Computed values

We ran HISS on Sc2RuPd (P4/mmm) and found that its lowest q = 0 optical phonon frequency ν_opt (minus sign if imaginary) is 135.1 cm⁻¹.

We ran PET-OMAD-S (machine-learned potential) on BaAs3 (C2/m) and found that its lowest q = 0 optical phonon frequency ν_opt (minus sign if imaginary) is 39.42 cm⁻¹.

We ran r2SCAN on CrNi3Zn2 (P4/mmm) (using the MoNi3Zn2 cell parameters) and found that its lowest q = 0 optical phonon frequency ν_opt (minus sign if imaginary) is 102.6 cm⁻¹.

When In2AlP2As (I-4m2) (-0.8% biaxial strain in the (001) plane) is calculated with PET-OMAD-S+D3(BJ) (machine-learned potential), the lowest q = 0 optical phonon frequency ν_opt (minus sign if imaginary) is 49.98 cm⁻¹, the orientation-averaged phonon thermal conductivity at 300 K is 15.64 W/(m·K), the phonon thermal conductivity perpendicular to the c-axis at 300 K is 17.99 W/(m·K) and the isotopically pure lattice thermal conductivity κ_pure at 300 K, averaged over x, y and z is 15.66 W/(m·K).

When MgCeSn (I4/mmm) (+3% (100) biaxial strain, out-of-plane dimension fixed) is calculated with PBEsol, the lowest q = 0 optical phonon frequency ν_opt (minus sign if imaginary) is 57.50 cm⁻¹.

When RbBiSTe (R3m) is calculated with PBEsol, the lowest q = 0 optical phonon frequency ν_opt (minus sign if imaginary) is 54.61 cm⁻¹, the ε_∞ (isotropic average) is 9.841, the orientation-averaged phonon thermal conductivity at 300 K is 1.512 W/(m·K), the phonon thermal conductivity perpendicular to the c-axis at 300 K is 1.715 W/(m·K), the κ_L,c(300 K) is 1.104 W/(m·K) and the isotopically pure lattice thermal conductivity κ_pure at 300 K, averaged over x, y and z is 1.517 W/(m·K).

We ran optB86b-vdW on ZrPd3 (Pm-3m) (using the TiPd3 cell parameters) and found that its lowest q = 0 optical phonon frequency ν_opt (minus sign if imaginary) is 167.0 cm⁻¹.

When La3Zn2Ge (Cmmm) is calculated with PET-OMat-S (machine-learned potential), the lowest q = 0 optical phonon frequency ν_opt (minus sign if imaginary) is 32.59 cm⁻¹.

When YMnSi (P4/nmm) is calculated with PBEsol, the lowest q = 0 optical phonon frequency ν_opt (minus sign if imaginary) is 129.4 cm⁻¹.

We ran r2SCAN on Cs2NaRhF6 (Fm-3m) and found that its lowest q = 0 optical phonon frequency ν_opt (minus sign if imaginary) is 77.35 cm⁻¹, its ε_∞ (isotropic average) is 2.484, its orientationally averaged refractive index in the long-wavelength limit is 1.576 and its extraordinary minus ordinary refractive index is 0.000.

When MgTiAu4 (P4/mmm) is calculated with PET-OMAD-S (machine-learned potential), the lowest q = 0 optical phonon frequency ν_opt (minus sign if imaginary) is 62.97 cm⁻¹.

We ran r2SCAN on ScZr2Si (I-4m2) and found that its lowest q = 0 optical phonon frequency ν_opt (minus sign if imaginary) is 117.4 cm⁻¹.

We ran PBEsol on TiMnCoSn (F-43m) (+3% (001) biaxial strain, out-of-plane dimension fixed) and found that its lowest q = 0 optical phonon frequency ν_opt (minus sign if imaginary) is 191.5 cm⁻¹.

When ordered BaS0.25Se0.75 (Pmmm) is calculated with PET-MAD-S 1.6+D3(BJ) (machine-learned potential), the lowest q = 0 optical phonon frequency ν_opt (minus sign if imaginary) is 57.86 cm⁻¹, the orientation-averaged phonon thermal conductivity at 300 K is 6.018 W/(m·K) and the isotopically pure lattice thermal conductivity κ_pure at 300 K, averaged over x, y and z is 6.086 W/(m·K).

When RbIrSe2 (P-3m1) is calculated with PBEsol, the lowest q = 0 optical phonon frequency ν_opt (minus sign if imaginary) is 66.57 cm⁻¹.

We ran PET-MAD-S 1.6 (machine-learned potential) on SrTaIr2Al (I-4m2) and found that its lowest q = 0 optical phonon frequency ν_opt (minus sign if imaginary) is 122.8 cm⁻¹.

We ran PBEsol on TaPt2 (Cmcm) (uniaxially strained by +0.75% along [100]) and found that its lowest q = 0 optical phonon frequency ν_opt (minus sign if imaginary) is 59.77 cm⁻¹.

When wurtzite InP (P63mc) (under +4.5% shear between [11-20] and [0001]) is calculated with Vashishta (force field), the lowest q = 0 optical phonon frequency ν_opt (minus sign if imaginary) is 62.42 cm⁻¹.

When BiO2 (C2/c) is calculated with r2SCAN, the lowest q = 0 optical phonon frequency ν_opt (minus sign if imaginary) is 55.77 cm⁻¹.

When ordered LiGaSe1.5Te0.5 (C2) is calculated with r2SCAN, the lowest q = 0 optical phonon frequency ν_opt (minus sign if imaginary) is 67.53 cm⁻¹, the ε_∞ (isotropic average) is 5.721 and the orientationally averaged refractive index in the long-wavelength limit is 2.392.

We ran rev-vdW-DF2 on Ti2S (P63/mmc) and found that its lowest q = 0 optical phonon frequency ν_opt (minus sign if imaginary) is 122.5 cm⁻¹.

When 3R-NbSe2 (R3m) (+1% (0001) biaxial strain, out-of-plane dimension fixed) is calculated with rVV10, the lowest q = 0 optical phonon frequency ν_opt (minus sign if imaginary) is 120.6 cm⁻¹.

When CuZrF6 (P-31c) is calculated with SevenNet-l3i5 (machine-learned potential), the lowest q = 0 optical phonon frequency ν_opt (minus sign if imaginary) is -86.04 cm⁻¹.

We ran PBEsol on AlPb2NbO6 (Amm2) and found that its lowest q = 0 optical phonon frequency ν_opt (minus sign if imaginary) is 41.27 cm⁻¹, its ε_∞ (isotropic average) is 6.959 and its orientationally averaged refractive index in the long-wavelength limit is 2.638.